With DFT (PBEsol), we obtain for Ti3TaGa2C2 (P3m1) an elastic constant C33 of 286.0 GPa, an elastic constant C44 of 124.7 GPa, a Poisson's ratio (Hill average) of 0.208, a longitudinal speed of sound in a polycrystal of 6.592 km/s, a transverse speed of sound in a polycrystal of 4.001 km/s and an elastic Debye temperature of 553.2 K.

Calculations on orthorhombic perovskite NdScO3 with RPBE yield an elastic constant C33 of 260 GPa, an elastic constant C44 of 78.5 GPa and an elastic constant C66 of 93.1 GPa.

Calculations on eitelite Na2Mg(CO3)2 with revPBE+D3 yield an elastic constant C33 of 96.1 GPa, an elastic constant C44 of 22.3 GPa and an elastic constant C66 of 64.1 GPa.

With hybrid DFT (HSE06), we obtain for tetragonal VZn2Ga (#123) an elastic constant C33 of 229.1 GPa, an elastic constant C44 of 87.49 GPa, a Poisson's ratio (Hill average) of 0.238, a longitudinal speed of sound in a polycrystal of 5.615 km/s, a transverse speed of sound in a polycrystal of 3.294 km/s and an elastic Debye temperature of 452.2 K.

With rVV10, we obtain for trigonal SnPt2Se6 (#164) an elastic constant C33 of 38.40 GPa, an elastic constant C44 of 14.54 GPa and a Poisson's ratio (Hill average) of 0.298.

When Cr2O3 (R-3c) is measured, the C33 is 362 GPa (eskolaite, 298 K) and the C44 is 159 GPa (eskolaite, 298 K). Calculations on rhombohedral Cr2O3 (#167) with revPBE yield an elastic constant C33 of 309 GPa, an elastic constant C44 of 135 GPa and an elastic constant C66 of 89.6 GPa.

Calculations on trigonal HfSn2O6 (#162) with DFT (PBEsol) yield an elastic constant C33 of 234.6 GPa, an elastic constant C44 of 135.4 GPa, a Poisson's ratio (Hill average) of 0.284, a longitudinal speed of sound in a polycrystal of 6.539 km/s, a transverse speed of sound in a polycrystal of 3.589 km/s and an elastic Debye temperature of 519.4 K.

With DFT (PBEsol), we obtain for Ti4Zn3 (P6/mmm) an elastic constant C33 of 200.3 GPa, an elastic constant C44 of 56.02 GPa, a Poisson's ratio (Hill average) of 0.292, a longitudinal speed of sound in a polycrystal of 5.766 km/s, a transverse speed of sound in a polycrystal of 3.124 km/s and an elastic Debye temperature of 420.7 K.